LDA predicts that Ni5Si (Pmmn) has a density of states within about 0.4 eV of the Fermi level of 1.276 states/eV per atom and a largest spin moment on one atom of 0.000 μB.
r2SCAN with HSE06 band edges predicts that Sn on In's site in ZnInGaO4 (R3m) (in the growth that favours it most) (remark: further charges may be stable) has a formation energy with Fermi level in mid gap of -1.30 eV.
SevenNet-0 (machine-learned potential) predicts that the potassium silver copper telluride K2AgCuTe2 (#187) has a bulk modulus of 26 GPa.
r2SCAN shifted to the HSE06 gap predicts that the bismuth protactinium molybdenum oxide Bi2PaMoO8 (#65) has a refractive index at 589 nm (along a) of 2.73, a refractive index at 589 nm (along b) of 2.67 and a refractive index at 589 nm (along c) of 2.50.
r2SCAN predicts that the rhodium gold antimonide RhAuSb4 (#14) has a unscreened plasma energy of free electrons of 2.28 eV, a least unscreened plasma energy over polarisations of 2.10 eV, a lowest plasmon of 16.42 eV, a sunlight absorbed by an opaque piece of 41 %, a daylight through a 10 nm film of 13 % and a width of hyperbolic range of 0.00 eV.
r2SCAN+rVV10 gives C8N2F4 (#19) a nearest neighbours (C–N) of 1.16 Å, a nearest neighbours (C–F) of 1.32 Å and a nearest neighbours (C–C) of 1.38 Å.
r2SCAN gives the strontium gold gallium germanide Sr2Au3GaGe4 (#115) an interband ε2 (3 eV) of 12 and an interband ε2 (5 eV) of 6.6.
r2SCAN gives a dilute Sn impurity in lanthanum indium germanide La3In4Ge (#140) (remark: it replaces Ge; with a chemical potential of -0.89 eV for the replaced atom) a heat of solution from its element of -0.98 eV.
r2SCAN+U predicts that V2O3F (#63) (temp. 600 K) has a median free path (heat carriers) of 15 nm, a median speed (heat carriers) of 3.8 km/s and a median lifetime (heat carriers) of 3.7 ps.
r2SCAN gives Ca9O2F14 (P-3) a bulk modulus of 81 GPa.
r2SCAN gives argentic oxide (#131) a plasma frequency of 3.34 eV, a rms Fermi velocity of 3.79 ×10⁵ m/s, a resistivity times mean free path of 17.7 ×10⁻¹⁶ Ω m², a lowest plasma frequency of 2.95 eV, a highest plasma frequency of 4.02 eV and a resistivity times mean free path along best axis of 12.7 ×10⁻¹⁶ Ω m².
HSE06 with spin–orbit coupling predicts that conduction electrons in TeSe2 (#164) has a Seebeck coefficient at 600 K (doping 1e+18 per cm³) of -57 μV/K, a Seebeck coefficient at 600 K (doping 1e+19 per cm³) of -126 μV/K and a Seebeck coefficient at 600 K (doping 1e+20 per cm³) of -83 μV/K.
r2SCAN+rVV10 gives Sn0.7Si0.21Ga0.09O1.955 glass (remark: a learned potential made the glass) a mean Born charge (Ga) of 2.99 e, a mean Born charge (O) of -1.94 e, a mean Born charge (Si) of 3.42 e and a mean Born charge (Sn) of 4.01 e.
r2SCAN with HSE06 band edges predicts that C on N's site in Ca3Ga2N4 (C2/c) (site 8f at 0.12 0.33 0.02) has a zero phonon line (electron capture at charge 0) of 2.04 eV, a relaxation energy (electron capture at charge 0) of 0.60 eV, a mean phonon energy (electron capture at charge 0) of 51 meV and an emission peak if radiative (electron capture at charge 0) of 1.43 eV.
MACE-MPA-0 (machine-learned potential) gives the yttrium silver gallium silicide YAg2GaSi (#63) a volume of 19.4 Å³/atom.
r2SCAN predicts that arsenic at the indium position in copper indium ditelluride (#122) (sublattice concentration 1/8) has a lattice constant a of 6.242 Å, a lattice constant c of 12.44 Å, a mean distance from the doped site to its 4 nearest neighbours of 2.834 Å and a change in volume per atom of 0.109 %.